Computed values

Al₂Ga₃InN₆ [#21] was studied in r2SCAN, where its unit cell volume (24 atoms) equals 280.1 Å³ and its volume per atom equals 11.67 Å³.

Within PBE+D3(BJ), WTaS₂Se₂ [#156] is found to have a volume of the conventional unit cell (6 atoms) of 116.0 Å³.

Co₅Ir₃ [#35] was studied in PBEsol, where its unit cell volume (Z = 2) equals 190.2 Å³ and its volume per atom equals 11.89 Å³.

Ni4Rh [I4/m] was studied in optPBE-vdW, where its cell volume (Z = 2) equals 117.7 Å³.

3R-Ta2CS2 [R-3m] was studied in r2SCAN+rVV10, where its unit-cell volume (hexagonal axes) equals 240.0 Å³ and its number of formula units Z equals 3.

Within PBE, Pd₃CrZr₂ [#164] is found to have a volume of the conventional unit cell (6 atoms) of 105.4 Å³.

Within PBE+D3(BJ), BiSb₃SeTe₅ [#8] is found to have a unit cell volume of 610.3 Å³, a number of formula units Z of 2 and a volume per atom of 30.52 Å³.

TlSbSn₂O₆ [#38] was studied in PBEsol, where its unit cell volume (20 atoms) equals 275.7 Å³.

In9B [P63/mmc] was studied in r2SCAN, where its unit cell volume (20 atoms) equals 531.6 Å³ and its volume per atom equals 26.58 Å³.

InBr (indium(I) bromide) [#221] was studied in HSEsol, where its volume of the conventional unit cell (2 atoms) equals 59.26 Å³ and its volume per atom equals 29.63 Å³.

Within HSE06, Co₄Ru₂ScZrC₂ [#139] is found to have a unit cell volume of 240.3 Å³, a number of formula units Z of 2 and a volume per atom of 12.01 Å³.

Within r2SCAN+SOC, SnInZn₂Pd₄ [#123] is found to have a cell volume (Z = 1) of 126.7 Å³ and a volume per atom of 15.83 Å³.